DFT results

rhombohedral InSe (0001)/cubic InP (111)B junction
functional: r2SCAN+rVV10 with HSE06 band edges
E_v(InSe) - E_v(InP): -0.90 eV
E_c(InSe) - E_c(InP): -1.16 eV

hexagonal Sc₃PtAl₃Sn₂ (P6̄2m)
functional: DFT (r2SCAN)
optical dielectric constant (real part, 633 nm): 5.2
imaginary part of the dielectric function at 633 nm: 23

CaPd4Ga2Al (R-3m)
functional: DFT (r2SCAN)
hyperbolic spectral bandwidth Δ(ħω): 0.00 eV
⟨ε_2^inter⟩ (800–2500 nm): 23

Nb₃Pb contact to 6H-SiC (0001̄)
functional: r2SCAN with HSE06 band edges
remark: this method failed its lab check
E_c − E_F at the interface: 1.50 eV
E_F − E_v at the interface: 1.41 eV